Computed values

compound	symmetry	system	functional	ω_p (r2SCAN + SOC correction, if any) [eV]
Th5Sn3B	P63/mcm	spin-orbit: if heavy	the bands' velocities (r²SCAN, with PBEsol's spin-orbit correction)	2.19
HfTiN2	No. 194	spin-orbit: if heavy	the bands' velocities (r²SCAN, with PBEsol's spin-orbit correction)	3.34
OsAl	No. 221	-	the bands' velocities (r²SCAN, with PBEsol's spin-orbit correction)	7.87
BiIn3Te2	No. 164	spin-orbit: if heavy	the bands' velocities (r²SCAN, with PBEsol's spin-orbit correction)	4.48
CaIrSi	No. 62	spin-orbit: if heavy	the bands' velocities (r²SCAN, with PBEsol's spin-orbit correction)	3.02